tetragonal ScMg<sub>3</sub> (P4/mmm) / r²SCAN / Sc 3d contribution to N(E<sub>F</sub>) in states per eV per Sc atom 1.79
orthorhombic Sc<sub>2</sub>FeRu<sub>2</sub>Rh<sub>3</sub>B<sub>2</sub> (Pbam) / r²SCAN / Sc 3d contribution to N(E<sub>F</sub>) in states per eV per Sc atom 0.26 / Fe 3d contribution to N(E<sub>F</sub>) in states per eV per Fe atom 0.23 / Ru 4d contribution to N(E<sub>F</sub>) in states per eV per Ru atom 0.37 / Rh 4d contribution to N(E<sub>F</sub>) in states per eV per Rh atom 0.35 / B 2p contribution to N(E<sub>F</sub>) in states per eV per B atom 0.18
hexagonal La<sub>2</sub>Mg<sub>3</sub>Zn<sub>3</sub>Ge<sub>3</sub> (P-62m) / r²SCAN / La 5d contribution to N(E<sub>F</sub>) in states per eV per La atom 0.18 / La 4f contribution to N(E<sub>F</sub>) in states per eV per La atom 0.020 / Zn 3d contribution to N(E<sub>F</sub>) in states per eV per Zn atom 0.002 / Ge 4s contribution to N(E<sub>F</sub>) in states per eV per Ge atom 0.004 / Ge 4p contribution to N(E<sub>F</sub>) in states per eV per Ge atom 0.040
rhombohedral Mo<sub>2</sub>Fe<sub>3</sub>Ge (R-3m) / r²SCAN / Mo 4d contribution to N(E<sub>F</sub>) in states per eV per Mo atom 0.68 / Fe 3d contribution to N(E<sub>F</sub>) in states per eV per Fe atom 0.46 / Ge 4s contribution to N(E<sub>F</sub>) in states per eV per Ge atom 0.008 / Ge 4p contribution to N(E<sub>F</sub>) in states per eV per Ge atom 0.17
Pr2Bi (I4/mmm) / r²SCAN+rVV10 / Pr 5d contribution to N(E<sub>F</sub>) in states per eV per Pr atom 1.08 / Bi 6s contribution to N(E<sub>F</sub>) in states per eV per Bi atom 0.007 / Bi 6p contribution to N(E<sub>F</sub>) in states per eV per Bi atom 0.078
cubic Y<sub>6</sub>Mg<sub>23</sub>Co (Fm-3m) / r²SCAN / Y 4d contribution to N(E<sub>F</sub>) in states per eV per Y atom 1.27 / Co 3d contribution to N(E<sub>F</sub>) in states per eV per Co atom 0.41
CrMnRhGe (F-43m) / r²SCAN / Cr 3d contribution to N(E<sub>F</sub>) in states per eV per Cr atom 0.75 / Mn 3d contribution to N(E<sub>F</sub>) in states per eV per Mn atom 0.16 / Rh 4d contribution to N(E<sub>F</sub>) in states per eV per Rh atom 0.49 / Ge 4s contribution to N(E<sub>F</sub>) in states per eV per Ge atom 0.017 / Ge 4p contribution to N(E<sub>F</sub>) in states per eV per Ge atom 0.18
tetragonal VMo<sub>2</sub> (I4/mmm) / r²SCAN / V 3d contribution to N(E<sub>F</sub>) in states per eV per V atom 0.55 / Mo 4d contribution to N(E<sub>F</sub>) in states per eV per Mo atom 0.31
orthorhombic SrRh<sub>2</sub>Al<sub>3</sub> (Cmcm) / r²SCAN / Sr 4d contribution to N(E<sub>F</sub>) in states per eV per Sr atom 0.42 / Rh 4d contribution to N(E<sub>F</sub>) in states per eV per Rh atom 0.31 / Al 3p contribution to N(E<sub>F</sub>) in states per eV per Al atom 0.28
rhombohedral Ca<sub>2</sub>Ag<sub>15</sub>In<sub>2</sub> (R-3m) / r²SCAN / Ca 3d contribution to N(E<sub>F</sub>) in states per eV per Ca atom 0.39 / Ag 4d contribution to N(E<sub>F</sub>) in states per eV per Ag atom 0.045 / In 5s contribution to N(E<sub>F</sub>) in states per eV per In atom 0.079 / In 5p contribution to N(E<sub>F</sub>) in states per eV per In atom 0.81
tetragonal Na<sub>2</sub>Sr<sub>2</sub>Zn (I4/mmm) / r²SCAN / Sr 4d contribution to N(E<sub>F</sub>) in states per eV per Sr atom 0.57 / Zn 3d contribution to N(E<sub>F</sub>) in states per eV per Zn atom 0.005
orthorhombic RuSb<sub>2</sub>Te (Immm) / r²SCAN+rVV10 / Ru 4d contribution to N(E<sub>F</sub>) in states per eV per Ru atom 0.054 / Sb 5s contribution to N(E<sub>F</sub>) in states per eV per Sb atom 0.004 / Sb 5p contribution to N(E<sub>F</sub>) in states per eV per Sb atom 0.040 / Te 5s contribution to N(E<sub>F</sub>) in states per eV per Te atom 0.009 / Te 5p contribution to N(E<sub>F</sub>) in states per eV per Te atom 0.071